Computed values

a-Al<sub>2</sub>O<sub>3</sub>-SiO<sub>2</sub> (molar ratio 35.1:64.9)
functional: r2SCAN
remark: a learned potential made the glass
static dielectric constant: 5.965

cubic ZnTe(110)/trigonal SrMg<sub>2</sub>Bi<sub>2</sub>(0001) heterojunction
functional: r2SCAN+rVV10 with HSE06 band edges
valence offset (film less substrate): -1.02 eV
conduction offset (film less substrate): 0.452 eV